Computed values

* MnNiP₂ (Pmc2₁): r²SCAN d ln μ/d ln V of the magnetic moment μ 5.07, bulk modulus 85.9 GPa
* inverse spinel dizinc stannate (Imma), holes: r²SCAN + SOC Seebeck coefficient S at T = 300 K and doping concentration 1e+18 cm⁻³ 726 uV/K, Seebeck coefficient S at T = 300 K and doping concentration 1e+19 cm⁻³ 528 uV/K, Seebeck coefficient S at T = 300 K and doping concentration 1e+20 cm⁻³ 331 uV/K, Seebeck coefficient S at T = 300 K and doping concentration 1e+21 cm⁻³ 138 uV/K